Calculations on V₄AuGeN₂ [P6̄m2, No. 187] with r²SCAN yield an EFG V_zz (Ge) of -19.3 ×10²¹ V/m², a Ge-site field-gradient asymmetry parameter of 0.00, a Ge quadrupolar coupling magnitude of 91.6 MHz, a highest Ge NQR frequency of 15.3 MHz, an EFG V_zz (N) of -0.11 ×10²¹ V/m² and a N-site field-gradient asymmetry parameter of 0.00.
Calculations on Sr₂IrZnC [P4/mmm, No. 123] (with the lattice vectors of Sr₂IrAuC) with GGA-PBEsol yield an average DOS within approximately ±0.2 eV of the Fermi level of 0.485 states/eV per atom, an orientationally averaged unscreened plasma frequency of 4.535 eV, a basal-plane Drude plasma energy ħω_p of 3.475 eV, an intraband plasma energy for polarisation parallel to the c axis of 6.128 eV, a direction-averaged ρλ of 15.21 10⁻¹⁶ Ω m² and a (ρλ)_ab of 22.36 10⁻¹⁶ Ω m².
With vdW-DF-C09, we obtain for the (110) surface of LiCaCoH6 [F-43m] (9.4 Å film) an E_vac − E_VBM of 4.64 eV.
Calculations on Sc₂ZrTaOs₃Ir [Pmm2, No. 25] with r²SCAN yield a computed band-gap energy of 0.00 eV.
With r²SCAN+rVV10, we obtain for NaUBr₄ [C2/m, No. 12] an EFG V_zz (Na) of 0.44 ×10²¹ V/m², a Na-site field-gradient asymmetry parameter of 0.46, a Na quadrupolar coupling magnitude of 1.11 MHz and a highest Na NQR frequency of 0.576 MHz.
With r²SCAN+rVV10, we obtain for a 4H SiC(101̄0)/tetragonal CoF₂(110) stack an interfacial work of separation of 1.71 J m⁻², a shortest interatomic distance across the interface of 1.65 Å and an interfacial dipole of -0.0633 eV.
Calculations on TaNb2Mo3 [P2/m] (-0.5% biaxial strain in the (001) plane) with r²SCAN yield a mean atomic volume of 16.6 Å³/atom.
Calculations on P63/mmc Hf(10-11) on C2/c Cu6Sn5(110) with r²SCAN+rVV10 yield an interfacial work of separation of 3.11 J m⁻², a shortest interatomic distance across the interface of 2.57 Å and a contact potential difference of -0.344 eV.
With r²SCAN+rVV10, we obtain for C₁₂H₁₆N₂O₅ [P1̄, No. 2] an energy above the hull (EAH) of 138 meV per atom, a cohesion energy of 4.80 eV per atom and a crystal density of 1.50 g/cm3.
Calculations on YAuZn₂ [Cmcm, No. 63] with r²SCAN yield a mean atomic volume of 18.8 Å³/atom.
Calculations on Mn3O5 [P-1] with HSE yield a computed band-gap energy of 0.07 eV.
Calculations on SrMgZnSi2 [I-4m2] with WC yield a mean atomic volume of 20.3 Å³/atom.
Calculations on CaAl₄O₇ [C2/c, No. 15] with r²SCAN with spin–orbit coupling yield a SOC-induced valence-band spin splitting of 0.00 meV, a spin-splitting coefficient α_VB of 0.00 eV Å, a spin-splitting energy ΔE (CB) of 0.00 meV and a linear spin-splitting coefficient of the conduction band of 0.00 eV Å.
Calculations on Bi₄B₆O₁₅ [C2/c, No. 15] with r²SCAN yield a density of states effective mass for electrons of 1.8 mₑ, an effective density of states at the conduction band edge at room temperature of 5.8e+19 cm^-3, a splitting between the lowest and second-lowest conduction bands of 0.00 eV, an effective mass of a hole (m*_h) of 8.1 mₑ, a hole DOS mass m_dh of 9.6 mₑ and an effective DOS N_v (T = 300 K) of 7.5e+20 cm^-3.
With r²SCAN, we obtain for Os₂TaAl [P3̄m1, No. 164] a bulk modulus B_0 of 284 GPa.
Calculations on Sc₃Ru₂Au [P4/mmm, No. 123] with r²SCAN yield a computed band-gap energy of 0.00 eV.
With r²SCAN with HSE06 band edges, we obtain for a Si_V center in palmierite-type Ba₃V₂O₈ an emission bandwidth at room temperature for electron capture by a center of charge 0 of 0.60 eV.
Calculations on InAl₃P₃As [Pmm2, No. 25] (ε_biax = +0.75% in the (001) plane) with LDA yield an energy relative to the unstrained structure of 0.887 meV per atom and a mean in-plane stress σ_∥ (positive = tensile) of 0.866 GPa.
Calculations on V₂O₃F₃ [P1, No. 1] with r²SCAN+U yield a pressure derivative of the band gap of -43.5 meV/GPa, a computed bandgap volume deformation potential α_V of 1.11 eV, a computed dE_g^dir/d ln V of 0.94 eV, a volume dependence of the magnetic moment, ∂ln m/∂ln V of 0.20 and a bulk modulus of elasticity of 25.5 GPa.
With HSE, we obtain for NbW7 [P4/mmm] (+2.4% uniaxial strain along [110]) an average DOS within approximately ±0.2 eV of the Fermi level of 0.291 states/eV per atom, an energy relative to the unstrained structure of 12.72 meV per atom and a σ (uniaxial, tension positive) of 10.40 GPa.
With r²SCAN+rVV10 with HSE06 band edges, we obtain for tetragonal BaO₂(001) with an orthorhombic Ca₂Sn(001) overlayer a valence band discontinuity ΔE_v (positive if higher in Ca₂Sn) of 2.77 eV and a conduction band discontinuity ΔE_c (positive if higher in Ca₂Sn) of -0.71 eV.
With r²SCAN+rVV10, we obtain for Cs2RbRhCl6 [Fm-3m] an EFG V_zz (Cs) of 0.00 ×10²¹ V/m², an EFG V_zz (Rb) of 0.00 ×10²¹ V/m², an EFG V_zz (Rh) of 0.00 ×10²¹ V/m², an EFG V_zz (Cl) of 17.9 ×10²¹ V/m², a Cl-site field-gradient asymmetry parameter of 0.00 and a Cl quadrupolar coupling magnitude of 35.3 MHz.
Calculations on MnPaP₂N₆ [C2/c, No. 15] with r²SCAN yield a mean net atomic charge of Mn from Bader analysis of 1.67 e, a mean net atomic charge of Pa from Bader analysis of 2.74 e, a mean net atomic charge of P from Bader analysis of 3.59 e and a mean net atomic charge of N from Bader analysis of -1.93 e.
With rVV10, we obtain for ordered In₀.₅Al₀.₅P [I4̄2d, No. 122] (ε_biax = +3% in the (001) plane) a lowest optical phonon frequency at Γ (imaginary shown as negative) of 82.67 1/cm.
With r²SCAN, we obtain for Ca2LaVN4 [Pmn21] a C44 of 54.5 GPa, a C55 of 52.3 GPa and a C66 of 0.5 GPa.
With r²SCAN+rVV10, we obtain for KScSn2Br8 [P2/m] a potassium 3p occupation number per atom of 6.0, an occupied K 3p band centre relative to the VBM of -12.51 eV, a scandium 3d occupation number per atom of 1.5, a tin 5s occupation number per atom of 2.0, an occupied Sn 5s band centre relative to the VBM of -5.06 eV and a tin 5p occupation number per atom of 1.4.
With r²SCAN with spin–orbit coupling, we obtain for Na6CrCl8 [I4/mmm] a magnetic anisotropy constant K of 0.16 MJ/m³, a magnetocrystalline anisotropy energy of 0.36 meV per magnetic atom and a spin magnetization μ₀M of 0.13 T.
Calculations on Cu2CdGeTe2Se2 [C2] with HSE yield a computed band-gap energy of 0.81 eV.
With HSE, we obtain for elpasolite Cs2NaScF6 [Fm-3m] a computed band-gap energy of 9.44 eV.
Calculations on a neutral Al_In center (site 4 of 4) in In₂AlPSb₂ [P3m1, No. 156] (48 atoms per supercell) with HSE yield a computed HOMO-LUMO gap of 0.090 eV.
With r²SCAN+rVV10, we obtain for AuNb₂S₆ [C2/m, No. 12] a mean atomic volume of 19.8 Å³/atom.
With r²SCAN, we obtain for FeAl₂ [Fddd, No. 70] a hole eff. mass (b direction) of 1.4 mₑ, a c-axis hole mass m_h,c of 1.5 mₑ and a hole mass along the a-axis of 1.9 mₑ.